Calculations on Sc6PdAs2Se3 in C2/m, #12 with r²SCAN yield a color coordinate L* of 62, an a* of -5, a yellowness (b*) of -3 and a C* value in CIELAB color space of 6.

With r²SCAN, we obtain for La3Ni8Zn in R3m, #160 a color coordinate L* of 79, an a* of 0.00, a yellowness (b*) of 2 and a C* value in CIELAB color space of 2.

Calculations on Ca2RuCu3Ga4 in P-4m2, #115 with r²SCAN yield a color coordinate L* of 85, an a* of 1, a yellowness (b*) of 5 and a C* value in CIELAB color space of 6.

Calculations on Hf4AlSnN2 in P-6m2, #187 with r²SCAN yield a color coordinate L* of 76, an a* of 0.00, a yellowness (b*) of -4 and a C* value in CIELAB color space of 4.